silver thiogallate in R3m, rhombohedral by PBE → cell volume V (hexagonal axes) 235.2 Å³, number of atoms in the cell 12, volume per atom 19.60 Å³
Sr<sub>3</sub>Bi<sub>2</sub>Te<sub>2</sub>S<sub>4</sub> in R-3m, rhombohedral by r2SCAN+rVV10 → cell volume V (hexagonal axes, Z = 3) 972.5 Å³
Rb<sub>3</sub>LaPu<sub>2</sub>S<sub>6</sub> in C2/m, monoclinic by r2SCAN+rVV10 → cell volume V 697.4 Å³, number of atoms in the cell 24, volume per atom 29.06 Å³
Ga<sub>2</sub>In<sub>2</sub>As<sub>3</sub>Sb in P3m1, trigonal by HSE06 → cell volume V (8 atoms) 217.9 Å³
Na<sub>4</sub>KI<sub>5</sub> in Immm, orthorhombic by PET-OMat-S (machine-learned potential) → cell volume V 744.0 Å³, number of formula units Z 2, volume per atom 37.20 Å³
RhCo<sub>4</sub> in I4/m, tetragonal by PBEsol → cell volume V (10 atoms) 111.9 Å³, volume per atom 11.19 Å³
ReRhPt in I4mm, tetragonal by r2SCAN → cell volume V 86.88 Å³, number of formula units Z 2
Ti<sub>3</sub>Sn in Pm-3m, cubic by PBE → cell volume V 72.19 Å³, number of formula units Z 1
MoIr<sub>8</sub> in I4/mmm, tetragonal by PBEsol → cell volume V 254.5 Å³, number of formula units Z 2
Y3Ni in Cmcm by r2SCAN → cell volume V (Z = 4) 430.6 Å³
Sr3La3ScSe8 in R-3m by r2SCAN+rVV10 → cell volume V (hexagonal axes, Z = 3) 1350 Å³, volume per atom 30.01 Å³
Cd2SeCl2 in P-3m1 by r2SCAN+rVV10 → cell volume V (Z = 1) 119.8 Å³
Tl<sub>3</sub>ErTm<sub>2</sub>Te<sub>6</sub> in C2/m, monoclinic by r2SCAN+rVV10 → cell volume V 799.4 Å³, number of formula units Z 2, volume per atom 33.31 Å³
AlIn<sub>2</sub>GaTeSeS<sub>2</sub> in Pm, monoclinic by AM05 → cell volume V (8 atoms) 200.2 Å³, volume per atom 25.02 Å³
Ca<sub>8</sub>Zn<sub>3</sub>CoSi<sub>8</sub>O<sub>28</sub> in P-4, tetragonal by r2SCAN+U → cell volume V 610.1 Å³, number of formula units Z 1, volume per atom 12.71 Å³
CdI2-type silicon disulfide by optB86b-vdW → cell volume V (3 atoms) 54.78 Å³
HfPt<sub>3</sub>Se<sub>4</sub>Te<sub>4</sub> in P3m1, trigonal by rev-vdW-DF2 → cell volume V (12 atoms) 291.8 Å³
Al<sub>2</sub>Ni in P-3m1, trigonal by MACE-MPA-0 (machine-learned potential) → cell volume V 41.47 Å³, number of atoms in the cell 3
Ti<sub>2</sub>CN in C2/m, monoclinic by PET-OMat-S (machine-learned potential) → cell volume V (Z = 6) 237.6 Å³, volume per atom 9.898 Å³
YZrFe8B2 in P6/mmm by r2SCAN → cell volume V 152.4 Å³, number of formula units Z 1
CaPbTi<sub>2</sub>O<sub>6</sub> in P4/mmm, tetragonal by PBEsol+U → cell volume V 119.5 Å³, number of formula units Z 1, volume per atom 11.95 Å³
Hf<sub>2</sub>Zr<sub>2</sub>CuAu in P4/mmm, tetragonal by r2SCAN → cell volume V (Z = 1) 119.1 Å³, volume per atom 19.85 Å³
YGaSi<sub>2</sub> in P4/mmm, tetragonal by MACE-MPA-0 (machine-learned potential) → cell volume V 73.90 Å³, number of formula units Z 1
Ca<sub>2</sub>Zn<sub>2</sub>GeSn in P-6m2, hexagonal by PET-OMat-S (machine-learned potential) → cell volume V (6 atoms) 140.2 Å³, volume per atom 23.36 Å³